Y3GaSi3 (Imm2) by DFT (r2SCAN) => energy above hull 13 meV/atom, cohesive energy 4.99 eV/atom, states at Fermi level 0.36 per eV per atom, unenhanced Sommerfeld coefficient 5.88 mJ/(mol K²), density 4.75 g/cm³
AuSn₄ with 2/4 of the Au sublattice occupied by Ag and 2/16 of the Sn sublattice by In by DFT (r2SCAN) => volume change on forming from the elements 0.08 %, heat of formation -0.0266 eV/atom, energy above competing phases 0.0477 eV/atom